{"formula": "ordered NaSr0.5Ca0.5MgSiN3", "sg": "C2", "xc": "MACE-MPA-0+D3(BJ) (machine-learned potential)", "formation energy per atom [eV atom⁻¹]": -1.06}
{"formula": "LaY5N6", "sg": "C2/m", "xc": "r2SCAN", "formation energy per atom [eV atom⁻¹]": -1.87}